Formula, Method, Result
Cd incorporated into AlN, VASP (PBE+U), defect level above the VBM 1.086 eV; common logarithm of the hole capture coefficient Ch -8.21 cm³/s; DLTS peak position 547 K; luminescence energy E_lum 4.09 eV
GaN:(Ba–P), VASP (PBE+U), defect level above the VBM 1.530 eV; DLTS peak position 905 K; luminescence energy E_lum 1.37 eV; radiative capture coefficient Cn 0.0980 10⁻¹³ cm³/s
Al4Ga31In1N36:(Mg–P), VASP (PBE), defect level above the VBM 0.6550 eV; DLTS peak position 316 K; luminescence energy E_lum 2.53 eV; radiative capture coefficient Cn 1.16 10⁻¹³ cm³/s
Ca impurity in 400-nm-thick Ga21In15N36 with a doping concentration of 3 × 10¹⁶ cm⁻³, VASP (HSE06 on PBE+U geometries), defect level above the VBM 0.4753 eV; log10 dark current -25.3 A/cm²
Ca incorporated into GaN, VASP (PBE), defect level above the VBM 0.3835 eV; common logarithm of the hole capture coefficient Ch -5.55 cm³/s; DLTS peak position 171 K; radiative capture coefficient Cn 1.55 10⁻¹³ cm³/s
Ga17In19N36:Sr (20 nm thick), VASP (PBE+U), defect level above the VBM 0.7611 eV; activation energy for electron capture 0.0756 eV; base-10 logarithm of the SRH lifetime τ_SRH -9.19 s; log10 of the internal quantum efficiency (IQE) at 10 A/cm² -2.33 %
GaN:(C–Si), VASP (PBE+U), defect level above the VBM 0.3469 eV; nonradiative hole capture barrier 0.000229 eV; DLTS peak position 162 K; radiative capture coefficient Cn 4.08 10⁻¹³ cm³/s
P incorporated into Al8Ga28N36, VASP (PBE+U), defect level above the VBM 0.1099 eV; common logarithm of the hole capture coefficient Ch -6.67 cm³/s; DLTS peak position 57.5 K; luminescence energy E_lum 3.43 eV
As incorporated into Ga32In4N36, "HSE06 with charge correction, and PBE+U band edges corrected to HSE06", defect level above the VBM 0.4557 eV; luminescence energy E_lum 2.03 eV